non-crystalline Sn21.4In9.3Ga5O64.3 by r²SCAN+rVV10 (remark: a learned potential made the glass) -> average BEC of Ga 3.06 e, average BEC of In 3.37 e, average BEC of O -2.10 e, average BEC of Sn 4.08 e
orthorhombic Au1 K1 Se3 U1 (No. 63) by HSE -> computed energy gap 1.78 eV
orthorhombic La1 O3 Tm1 (No. 62), (100)-oriented surface, 2 O termination above LaO, from the bulk band edges by r²SCAN (remark: 4f levels left out) -> surface ionization energy 5.89 eV
orthorhombic Ca1 Cu2 O3 (No. 59), Ca(2p) photoemission peak, reference: calcium, in space group 225 by r²SCAN -> BE relative to the VBM 344.51 eV, core-level shift -1.69 eV, initial-state term of the binding energy shift ΔEB -3.89 eV, core-level shift due to final-state effects 2.20 eV
CuAu-I ordered InGaAs2 (P-4m2), S on As's site next to Te on As's site, an ordered alloy by HSE -> complex binding energy (energy released on pairing) for Fermi level at the valence band maximum -0.24 eV, complex binding energy (energy released on pairing) for Fermi level in the middle of the gap -0.24 eV, complex binding energy (energy released on pairing) for Fermi level at the conduction band minimum -0.24 eV, complex binding energy (energy released on pairing) for neutral pair from neutral constituents -0.24 eV
cubic Al1 Fe1 Ir1 Zr1 (No. 216), at 300 kelvin by r²SCAN -> lattice contribution to the thermal conductivity 15 W/(m·K), lattice thermal conductivity without isotope scattering 16 W/(m·K), lattice contribution to the thermal conductivity with 100 nm grains 9.1 W/(m·K), lattice thermal diffusivity αL 6.0 mm²/s, volumetric specific heat at constant volume 2.55 MJ/(m³ K), heat-capacity-weighted anharmonic phonon linewidth as a percentage of frequency 0.44
hexagonal TiS (titanium monosulphide) (No. 187), at 600 kelvin by r²SCAN (remark: metallic, and in good metals electrons carry most of the heat; the lattice part leaves out scattering by electrons, so may be too high) -> lattice contribution to the thermal conductivity 31 W/(m·K), lattice thermal conductivity without isotope scattering 34 W/(m·K), lattice contribution to the thermal conductivity with 100 nm grains 22 W/(m·K), lattice thermal diffusivity αL 12 mm²/s, volumetric specific heat at constant volume 2.68 MJ/(m³ K), heat-capacity-weighted anharmonic phonon linewidth as a percentage of frequency 0.54
rhombohedral Bi2 Hf1 Mg1 O6 (No. 146), p-type carriers by HSE06 + spin-orbit coupling -> thermopower S with 1e+18 carriers/cm³ at 600 K 840 μV/K, thermopower S with 1e+19 carriers/cm³ at 600 K 641 μV/K, thermopower S with 1e+20 carriers/cm³ at 600 K 443 μV/K, thermopower S with 1e+21 carriers/cm³ at 600 K 245 μV/K
hexagonal Ni5 Pr1 Sn1 (No. 194) by r²SCAN (remark: 4f levels left out) -> total DOS at the Fermi energy calculated with SOC 0.68 per eV per atom
InGa2AlO6 (C2/c) by r²SCAN -> lattice thermal conductivity along the most conductive direction at 300 K (BTE, r2SCAN) 16.79 W/(m·K)
monoclinic Ag2 Ce1 Cl8 Pb1 (No. 10) by r²SCAN+rVV10 shifted to the HSE06 gap -> RI (long-wavelength limit) 2.26, ε_inf 5.10, index of refraction n for 589 nm light 2.23, birefringence Δn at long wavelengths 0.198, birefringence at a wavelength of 589 nm 1.325, direct absorption onset at α = 1 μm⁻¹ 1.31 eV
monoclinic Ag1 Cl5 Cu1 Rb1 (No. 15) by r²SCAN+U+rVV10 -> EFG tensor eigenvalue Vzz for Rb 2.15 ×10²¹ V/m², Rb-site field-gradient asymmetry parameter 0.71, magnitude of the Rb quadrupole coupling constant 6.93 MHz, highest nuclear quadrupole resonance frequency of rubidium 3.75 MHz, EFG tensor eigenvalue Vzz for Ag -6.98 ×10²¹ V/m², Ag-site field-gradient asymmetry parameter 0.20